First-principles data

- Na2ZnSe2 (Ibam): DFT (PBE) unit-cell volume 490.3 Å³, number of formula units Z 4, volume per atom 24.52 Å³
- intermetallic Co$_{5}$Ag$_{3}$ (No. 25): EAM (force field) cell volume 108.7 Å³, number of formula units Z 1
- intermetallic LuPdGa (No. 189): r2SCAN meta-GGA volume of the unit cell 167.6 Å³, number of atoms in the cell 9, volume per atom 18.62 Å³
- W2S3Se (Pmm2): PET-OMat-S+D3(BJ) (machine-learned potential) volume of the unit cell 218.6 Å³, number of atoms in the cell 12
- L12 VPd$_{3}$: PET-OMat-S (machine-learned potential) cell volume (Z = 1) 59.15 Å³
- CaFe$_{3}$Si$_{4}$O$_{12}$ (No. 5): r²SCAN+U unit cell volume 447.6 Å³, number of formula units Z 2
- CrNiTe$_{2}$ (chromium nickel telluride) (No. 44): SevenNet-l3i5 (machine-learned potential) conventional cell volume 322.5 Å³, number of formula units Z 4
- dicalcium cuprate (Ca$_{2}$CuO$_{3}$) (No. 71): r2SCAN meta-GGA unit cell volume 148.7 Å³, number of atoms in the cell 12
- Ga$_{4}$Ta$_{3}$NbO$_{16}$ (gallium tantalum niobium oxide) (No. 5): HSE06 hybrid DFT unit-cell volume 509.3 Å³, number of formula units Z 2
- intermetallic Ni$_{5}$CuGa$_{2}$ (No. 166): r2SCAN meta-GGA cell volume V (hexagonal axes, 24 atoms) 268.8 Å³
- intermetallic LiTl$_{3}$Ga$_{3}$Bi (No. 99): WC cell volume (8 atoms) 192.0 Å³
- K2NiF4-type caesium tetrachlorocadmate (No. 139): r2SCAN meta-GGA unit cell volume 475.7 Å³, number of formula units Z 2, volume per atom 33.98 Å³